SCAN+rVV10 gives InGa₃P₂As₂ [P3m1, #156] a theoretical smallest direct gap of 0.853 eV.

r²SCAN predicts that Pb₃S₂Se [P6₃/mmc, #194] has a theoretical smallest direct gap of 1.608 eV.